First-principles data

## K2MgC2O6 in R-3m
vdW-DF3-opt2 results
volume of the conventional unit cell (hexagonal axes, 33 atoms): 392.9 Å³
volume per atom: 11.90 Å³

## Br in Fmmm
r²SCAN+D3(BJ) results
conventional cell volume (8 atoms): 279.1 Å³

## LiMgAgSn in #216
DFT (PBEsol) results
conventional cell volume (16 atoms): 293.1 Å³

## CaNi2P2 in I4/mmm
r2SCAN meta-GGA results
cell volume V: 140.8 Å³
number of atoms in the cell: 10

## WGe2 in #139
DFT (PBE) results
unit cell volume: 93.10 Å³
number of atoms in the cell: 6

## MgCdHg2S4 in #156
r2SCAN meta-GGA results
conventional cell volume (16 atoms): 401.5 Å³

## In2SiO5 in Pnnm
r2SCAN meta-GGA results
unit cell volume: 457.6 Å³
number of formula units Z: 4
volume per atom: 14.30 Å³

## ScLa2Zn3 in #123
N12 results
unit cell volume (6 atoms): 138.5 Å³

## CrS6F2 in C2/m
r²SCAN+rVV10 results
cell volume: 333.4 Å³
number of atoms in the cell: 18
volume per atom: 18.52 Å³

## PbZn3S4 in #215
r2SCAN meta-GGA results
cell volume (8 atoms): 184.5 Å³

## ZrV2O4 in #65
r²SCAN+U results
unit cell volume (14 atoms): 165.8 Å³

## Hf3CuZn12 in P4/mmm
r2SCAN meta-GGA results
conventional cell volume (16 atoms): 244.0 Å³
volume per atom: 15.25 Å³

## ScAg3As2O8 in #12
r2SCAN meta-GGA results
cell volume V: 375.5 Å³
number of atoms in the cell: 28
volume per atom: 13.41 Å³

## RbBa2TlI6 in #146
r2SCAN meta-GGA results
cell volume V (hexagonal axes): 1620 Å³
number of formula units Z: 3
volume per atom: 54.00 Å³

## ScAuSe2 in #164
HSE06 hybrid DFT results
unit cell volume: 86.38 Å³
number of atoms in the cell: 4

## MgZn2N2 in #164
r2SCAN meta-GGA results
unit cell volume (5 atoms): 54.39 Å³
volume per atom: 10.88 Å³

## YRhZnSi in #139
r2SCAN meta-GGA results
cell volume (Z = 4): 295.5 Å³

## MgHgZn2TeSe3 in #8
HSE06 hybrid DFT results
cell volume V: 430.1 Å³
number of atoms in the cell: 16

## Sc2Cr2Si2C in C2/m
r2SCAN meta-GGA results
unit cell volume: 203.0 Å³
number of atoms in the cell: 14

## orthorhombic CaZrO3
r2SCAN meta-GGA results
cell volume: 257.8 Å³
number of atoms in the cell: 20

## Co2(PO4)F in #12
r²SCAN+U results
conventional cell volume (Z = 4): 404.8 Å³
volume per atom: 12.65 Å³

## SrLaFeO4 in #107
r²SCAN+U+rVV10 results
volume of the conventional unit cell: 188.6 Å³
number of atoms in the cell: 14

## NbCo4Ga in #216
r2SCAN meta-GGA results
volume of the conventional unit cell: 299.8 Å³
number of formula units Z: 4
volume per atom: 12.49 Å³

## FeZn3 in #139
DFT (PBEsol) results
unit cell volume (16 atoms): 200.1 Å³